formula	space group	case	functional	computed largest spacing between adjacent energy levels near the Fermi level [eV]	computed HOMO-LUMO energy gap ΔEHL [eV]
CdHg2Zn2S5	R3m	In substituting for Cd, 1 in 4	MS-PBEl	0.372	0.000